Task: estimate the r²SCAN result for Cs2CuF6 (I4/mmm).
Answer: hull distance 0.0 meV per atom, energy of cohesion 3.39 eV/atom and theoretical density 4.14 g/cm3

Q: What does r2SCAN+rVV10 give for SbPOF8 (P21/c)?
A: The hull distance is 0.0 meV per atom, the energy of cohesion is 4.06 eV/atom, the theoretical density is 3.44 g/cm3 and the DFT+SOC formation energy is -2.579 eV/atom.

In the lab, Bi4Ge3O12 (I-43d) shows a density of 7.13 g/cm³ (cubic).
Q: What does r²SCAN give for Bi4Ge3O12 (I-43d)?
A: The hull distance is 0.0 meV per atom, the energy of cohesion is 4.49 eV/atom, the theoretical density is 7.06 g/cm3 and the DFT+SOC formation energy is -1.499 eV/atom.

Q: What does r2SCAN+rVV10 give for In2BiTe4 (I4/m)?
A: The hull distance is 78 meV per atom, the energy of cohesion is 2.85 eV/atom, the theoretical density is 6.30 g/cm3 and the DFT+SOC formation energy is -0.280 eV/atom.

Task: estimate the r2SCAN+rVV10 result for WO2IBr (Cc).
Answer: hull distance 0.0 meV per atom, energy of cohesion 4.87 eV/atom, theoretical density 6.03 g/cm3 and DFT+SOC formation energy -1.448 eV/atom

Task: estimate the r²SCAN result for Dy2NdK3O6 (C2/m) (remark: 4f levels left out).
Answer: hull distance 6 meV per atom and theoretical density 5.70 g/cm3

Q: What does r²SCAN give for CaCr2O7 (P21)?
A: The hull distance is 41 meV per atom, the energy of cohesion is 5.04 eV/atom and the theoretical density is 2.49 g/cm3.

Task: estimate the r2SCAN+U result for BaCr(PO4)2 (P-3).
Answer: hull distance 16 meV per atom and theoretical density 4.09 g/cm3

Q: What does r2SCAN+U give for VBa2O3F (Pmmn)?
A: The hull distance is 5 meV per atom and the theoretical density is 5.86 g/cm3.

When GeO2 (phase not stated) is measured, the cohesive energy is 5.01 eV per atom (heats of formation). When GeO2 (rutile, P42/mnm) is measured, the density is 6.2777 g/cm³ (298 K, X-ray density).
Q: What does r²SCAN give for GeO2 (germanium dioxide) (C2/c)?
A: The hull distance is 114 meV per atom, the energy of cohesion is 4.89 eV/atom and the theoretical density is 3.03 g/cm3.

Task: estimate the r2SCAN+rVV10 result for C14H19NO (C2).
Answer: hull distance 113 meV per atom, energy of cohesion 4.72 eV/atom and theoretical density 1.22 g/cm3

Task: estimate the r²SCAN result for KAuH3 (I4/mmm).
Answer: hull distance 6 meV per atom, energy of cohesion 2.49 eV/atom, theoretical density 5.50 g/cm3 and DFT+SOC formation energy -0.247 eV/atom

Task: estimate the r2SCAN+rVV10 result for AuNa2AsI6 (R3).
Answer: hull distance 62 meV per atom, energy of cohesion 2.40 eV/atom, theoretical density 5.08 g/cm3 and DFT+SOC formation energy -0.596 eV/atom

Q: What does r2SCAN+rVV10 give for C24H28B2N16O2Sr (P-1)?
A: The hull distance is 175 meV per atom, the energy of cohesion is 4.99 eV/atom and the theoretical density is 1.49 g/cm3.

Task: estimate the r²SCAN result for LiNbSiO5 (C2/c).
Answer: hull distance 11 meV per atom, energy of cohesion 6.23 eV/atom and theoretical density 3.60 g/cm3

Q: What does r2SCAN+U give for Fe4OF6 (P-1)?
A: The hull distance is 37 meV per atom and the theoretical density is 4.62 g/cm3.

Task: estimate the r2SCAN+U result for WTl2NaF6 (C2/m).
Answer: hull distance 0.0 meV per atom and theoretical density 7.54 g/cm3

Task: estimate the r2SCAN+rVV10 result for CsK2BSe3 (Pmmn).
Answer: hull distance 53 meV per atom, energy of cohesion 3.48 eV/atom and theoretical density 3.14 g/cm3

Q: What does r²SCAN give for CoRaIO6 (P312)?
A: The hull distance is 0.0 meV per atom, the energy of cohesion is 4.08 eV/atom, the theoretical density is 6.30 g/cm3 and the DFT+SOC formation energy is -1.346 eV/atom.

Task: estimate the r2SCAN+U result for FeCuTeO6 (P42nm).
Answer: hull distance 2 meV per atom, theoretical density 6.01 g/cm3 and DFT+SOC formation energy -1.182 eV/atom

Q: What does r2SCAN+U give for VMgLa2O6 (R-3)?
A: The hull distance is 0.0 meV per atom and the theoretical density is 6.26 g/cm3.

Task: estimate the r2SCAN+rVV10 result for C3H9HgI3S (P21/c).
Answer: hull distance 0.0 meV per atom, energy of cohesion 3.31 eV/atom, theoretical density 3.80 g/cm3 and DFT+SOC formation energy -0.228 eV/atom

Q: What does r²SCAN give for GeIrSe (P21/c)?
A: The hull distance is 0.0 meV per atom, the energy of cohesion is 5.01 eV/atom, the theoretical density is 10.5 g/cm3 and the DFT+SOC formation energy is -0.491 eV/atom.

Task: estimate the r²SCAN result for DyGdRb2O4 (P-3m1) (remark: 4f levels left out).
Answer: hull distance 2 meV per atom, theoretical density 6.64 g/cm3 and net magnetic moment excluding Dy 4f moments 0.00 μB per formula unit